Calculated properties

CrFe2Ni9 (P4/mmm)
functional: r²SCAN
EFG tensor eigenvalue V_zz for Cr: -0.72 ×10²¹ V/m²
η of the EFG at Cr: 0.00
magnitude of C_Q(Cr): 2.60 MHz
max. NQR freq. (Cr): 1.30 MHz
EFG tensor eigenvalue V_zz for Fe: -0.02 ×10²¹ V/m²

Pnma BaCu2S2(100)/Pnma calcium titanate (100) junction
functional: r2SCAN+rVV10
work of interfacial separation: 1.34 J/m²
minimum distance across the interface d_min: 2.52 Å
potential step due to the interface dipole: -1.03 eV

Ba2GeAs2P2 (I212121), temperature: 600, bands: hse06, carriers: electrons, doping: 19
functional: AMSET without the carriers' screening of phonons (r2SCAN's bands fitted to HSE06's, with spin-orbit coupling)
AMSET thermopower at n = 10¹⁹ cm⁻³ and T = 600 K: -504 μV/K
n-type PF_max at 600 K calculated with AMSET: 13.1 μW/(cm K²)
n-type PF_max at 600 K (AMSET, best axis): 18.3 μW/(cm K²)
AMSET n-type PF_best/PF_worst at 600 K and the optimal doping for the best axis: 2.2
maximum figure of merit zT under electron doping at 600 K using an assumed lattice thermal conductivity: 0.57

c-indium sesquioxide
functional: QSGW with the vertex
fundamental gap from vertex-corrected quasiparticle self-consistent GW: 3.94 eV
E_g^dir (QSGW + vertex): 3.94 eV
measured: band gap = 2.8 eV (cubic, direct)

β-(AlxGa1−x)2O3 (x = 0.125)/β-Al0.5In0.25Ga1.25O3 heterojunction, (001) orientation, at the in-plane lattice constant of β-Al0.5In0.25Ga1.25O3
functional: a dielectric-dependent hybrid + SOC
remark: this method failed a lab check: barrier for holes
valence band lineup (first layer measured from the second layer): -0.064 eV

SrTiPd6 (P4/mmm)
functional: r²SCAN
Pd–Pd nearest-neighbor distance: 2.70 Å
d_NN(Ti–Pd): 2.70 Å
d_NN(Sr–Pd): 2.87 Å

Hf5Cr (Cmmm)
functional: GGA-PBEsol
remark: without LO-TO splitting
ω_max(Γ): 225 cm⁻¹

Ca4SiN4 (P21/c), interstitial H
functional: r2SCAN with HSE06 band edges
remark: further charges may be stable
transition level (+1/-1) above E_v: 1.51 eV
transition level (+1/-1) below E_c: 0.96 eV

Ba2HgF6 (Cmce)
functional: r²SCAN
theoretical density: 6.06 g/cm³
crystal binding energy relative to isolated atoms: 4.39 eV atom⁻¹

BaIr2Pd (R3m)
functional: GGA-PBEsol
remark: without LO-TO splitting
ω_max(Γ): 193 cm⁻¹

Ca2Fe2N3 (C2/m)
functional: GGA-PBEsol
mean density of states in a window of roughly ±0.2 eV centred on E_F: 0.608 states/eV per atom

Ti6OS2 (C2/m)
functional: r²SCAN
optical dielectric constant (real part, 633 nm): -1.1
imaginary permittivity ε″ at 633 nm: 23

Na3YI2Br4(011) surface (P21/c)
functional: r²SCAN
surface energy σ: 0.16 J/m²

K2MgBe2Se4 (C2/m)
functional: r²SCAN
EFG tensor eigenvalue V_zz for K: -1.19 ×10²¹ V/m²
η of the EFG at K: 0.19
magnitude of C_Q(K): 1.73 MHz
max. NQR freq. (K): 0.872 MHz
EFG tensor eigenvalue V_zz for Mg: 2.28 ×10²¹ V/m²
η of the EFG at Mg: 0.01

Y2Ni2Sn (P4/mbm)
functional: r²SCAN
density of states at the Fermi level with spin-orbit coupling: 0.53 per eV per atom

La5Si4(110) surface (P41212), terminated by 2 La over 2 Si and, on the other side, terminated by 2 Si over 2 La
functional: r²SCAN
mean surface excess energy per unit area: 0.93 J/m²
isotropic part of the mean tensile surface stress: 1.5 N/m